Simulation summary

Within r2SCAN meta-GGA, K2Pd3Te4 (P6_222) is found to have a largest principal value of the r2SCAN BTE lattice thermal conductivity tensor at 300 K of 0.49 W/m·K.
Within r²SCAN+rVV10, ordered W0.5Mo0.5TeS (Pmc2_1) (temperature: 300) is found to have a largest principal value of the r2SCAN BTE lattice thermal conductivity tensor at 300 K of 40.34 W/m·K, a κL (avg., isotopically pure, 300 K, r2SCAN-BTE) of 26.60 W/m·K, a four-phonon contribution to the total scattering rate of heat-carrying phonons at 300 K (BTE, r2SCAN) of 3.0 %, a MFP below which phonons contribute 50% of κ_lat at 300 K (r²SCAN, BTE) of 149.1 nm, a lattice thermal conductivity along the a axis at 300 K from the Boltzmann transport equation with r2SCAN of 40.34 W/m·K and a phonon thermal conductivity along b at 300 K from r²SCAN Boltzmann transport calculations of 30.55 W/m·K.
LiGaGe-type BeLiSb was studied in r²SCAN+rVV10, where its largest principal value of the r2SCAN BTE lattice thermal conductivity tensor at 300 K equals 11.93 W/m·K.